DFT results

Calculations on a self-trapped hole (STH) in orthorhombic BiB$_3$O$_6$ with r²SCAN yield an E$_{trap}$ of 0.62 eV, an energy level above the valence band maximum of 2.18 eV, a lattice distortion energy of 1.56 eV and a hopping energy barrier E$_{hop}$ of 0.16 eV.